Calculated properties

[r2SCAN meta-GGA] tetragonal USnN in #129: unit cell volume = 123.4 Å³, number of atoms in the cell = 6